According to r²SCAN, Co1 Fe1 P2 Sr1 (I-4m2) has a nearest neighbours (Co–P) of 2.18 Å, a nearest neighbours (Fe–P) of 2.18 Å and a nearest neighbours (Sr–P) of 3.19 Å.